Gd2MoO5 (P4_2/m); DFT (r2SCAN); unit cell volume (32 atoms): 440.6 Å³
Li3PaBr2Cl6 (C2/m); r2SCAN+rVV10; unit cell volume: 590.4 Å³; number of formula units Z: 2
LuCuTe2 (P2/m); r2SCAN+rVV10; unit cell volume: 212.7 Å³; number of formula units Z: 2; volume per atom: 26.59 Å³
InB2N2P (P3m1); DFT (r2SCAN); unit cell volume: 66.71 Å³; number of atoms in the cell: 6
Ba2InSbO6 (Fm-3m); DFT (r2SCAN); unit cell volume: 570.0 Å³; number of atoms in the cell: 40
Cr3NbHf2N6 (P3m1); SevenNet-0 (machine-learned potential); unit cell volume (Z = 1): 122.9 Å³
Ti5CuAl4 (P4/mmm); PET-OMat-S (machine-learned potential); unit cell volume: 158.4 Å³; number of formula units Z: 1
K3TaTe4 (I-43m); r2SCAN+rVV10; unit cell volume: 605.3 Å³; number of atoms in the cell: 16